DFT results

Pb3SnBr8 [R-3m, No. 166] by hybrid DFT (HSE06) → calculated E_gap 2.88 eV
SrCo4O8 [C2/m, No. 12], (001) surface, outermost layer a half-occupied layer of Sr, subsurface 4 O by r2SCAN+U → E_CBM − E_SS (lowest unoccupied surface state) 0.18 eV, isotropic surface stress f (tensile positive) -0.4 N/m